r²SCAN+D4 run on silver tetracyanoborate (P-43m, cubic) finished: conventional cell volume = 186.6 Å³, number of atoms in the cell = 10
r2SCAN run on MoAs₂Se (P-1, triclinic) finished: unit-cell volume = 342.1 Å³, number of formula units Z = 4